Computed values

We ran r2SCAN on the (1 1 2) surface plane of Co4Be3Ge in #123 (remark: on (112), with the saddle 0.11 eV below the gas) and found that its r2SCAN activation energy for NH3 dissociation from the gas phase is 0.00 eV.